Calculations on LiGaS₂ (space group I-42d) with r2SCAN+SOC yield a cell volume V of 319.6 Å³ and a number of formula units Z of 4. Calculations on ScBi2AlO6 (space group R3) with SevenNet-l3i5 (machine-learned potential) yield a cell volume (hexagonal axes) of 379.6 Å³ and a number of atoms in the cell of 30. With r2SCAN meta-GGA, we obtain for KMn₂AsS (space group Cmmm) a cell volume of 460.6 Å³ and a number of atoms in the cell of 20. With r2SCAN+U, we obtain for Cr₂O₃F (space group Pc) a unit-cell volume (12 atoms) of 119.6 Å³. With DFT (PBEsol), we obtain for NiFe3O6 (space group Cmmm) (remark: doubtful) a cell volume V of 185.5 Å³, a number of atoms in the cell of 20 and a volume per atom of 9.273 Å³. With DFT (PBE), we obtain for CaF2 (space group Fm-3m) a cell volume (12 atoms) of 167.3 Å³. Calculations on V₂WNb (space group Fm-3m) with DFT (PBEsol) yield a unit cell volume of 234.3 Å³ and a number of atoms in the cell of 16. Calculations on CdPbTe2 (space group P3m1) with DFT (PBEsol) yield a conventional cell volume of 156.6 Å³, a number of atoms in the cell of 4 and a volume per atom of 39.15 Å³.